When Fe3Ge (space group Fm-3m) (under uniaxial strain of +2.4% in the [111] direction) is calculated with DFT-HSE06, the calculated band gap is 0.00 eV.

When RuMgSbO6 (space group P42nm) is calculated with DFT-HSE06, the calculated band gap is 1.90 eV.

We ran rev-vdW-DF2 on AlIrMoW (space group Pmmm) and found that its calculated band gap is 0.00 eV.

We ran HISS+SOC on In2Ga2P3Bi (space group Cmm2) and found that its calculated band gap is 0.27 eV.